[CHGNet 0.3.0 (machine-learned potential)] Ga1 In3 O6 [R3]: volume of the conventional unit cell (hexagonal axes) = 371.4 Å³, number of formula units Z = 3
[r²SCAN] As8 Cs1 In9 Te2 [I-4m2]: unit cell volume (Z = 2) = 1232 Å³, volume per atom = 30.81 Å³
[PBEsol] Sb1 Sn1 Ti1 [Fddd]: volume of the conventional unit cell (Z = 16) = 1015 Å³
[r²SCAN] Ga4 N1 Ti8 [P63/mmc]: conventional cell volume = 409.8 Å³, number of atoms in the cell = 26, volume per atom = 15.76 Å³
[r2SCAN+rVV10] Br6 Hf1 Sn1 [R-3]: unit-cell volume (hexagonal axes, 24 atoms) = 750.7 Å³, volume per atom = 31.28 Å³
[PBEsol] B2 Hf2 Mn1 [P4/mbm]: conventional cell volume = 120.5 Å³, number of formula units Z = 2
[PET-OMat-S (machine-learned potential)] Pb2 S1 Se1 [P2/m]: unit cell volume = 342.4 Å³, number of formula units Z = 3, volume per atom = 28.53 Å³
[r2SCAN+rVV10] Bi2 Cd1 Cs1 O6 [P-1]: volume of the unit cell = 420.0 Å³, number of atoms in the cell = 20
[SevenNet-l3i5 (machine-learned potential)] Cu2 H3 I1 O3 [R-3m]: conventional cell volume (hexagonal axes, 54 atoms) = 665.9 Å³
[r2SCAN+rVV10] SrHI2 [C2/m]: unit cell volume = 559.4 Å³, number of atoms in the cell = 16
[PBE+U] Co2 F7 Rb1 [Cmmm]: cell volume (20 atoms) = 268.8 Å³
[HSEsol] Al2 Be1 Se4 [I-4]: unit cell volume (Z = 2) = 304.4 Å³